trigonal Mo3SnS6Se2 (space group P3m1), neutral Se antisite on the Mo site (Se_Mo) (site 1 of 3), 36-atom supercell, referenced to the pure elements by DFT-HSE06 (remark: doubtful: it includes the strain energy of another functional's geometry) => formation energy 5.6 eV
beta′-NbRu by DFT-r2SCAN (remark: elastically unstable) => elastic constant (C11) 235 GPa, elastic constant (C12) 285 GPa, elastic constant (C13) 203 GPa, elastic constant (C33) 307 GPa, elastic constant (C44) 68.3 GPa, elastic constant (C66) 56.7 GPa